First-principles data

HSE06+SOC predicts that electrons in the conduction band of Al(SO$_{4}$)(OH) [C2/c] has a maximum S²σ/τ at 300 K of 2.9 ×10¹⁰ W/(m K² s), a maximum S²σ/τ at 600 K of 8.0 ×10¹⁰ W/(m K² s) and a maximum S²σ/τ at 900 K of 14 ×10¹⁰ W/(m K² s).
r²SCAN+rVV10 gives Rh(001)/Pt$_{2}$Si(100) (ThH2 structure) an interfacial spacing d of 2.05 Å.
r²SCAN+D3(BJ) predicts that In$_{3}$P$_{2}$Sb [I$\bar{4}$m2] has a hole effective mass m$_{h}$* harmonically averaged over directions of 0.077 m0.
r²SCAN+rVV10 with HSE06 band edges predicts that SiC(110) [F$\bar{4}$3m] contacted by Co$_{2}$MnSi(110) (remark: this method failed a lab check: a barrier's change between two metals on one substrate) has a Φ$_{Bn}$ of 0.79 eV and a Φ$_{Bp}$ of 1.44 eV.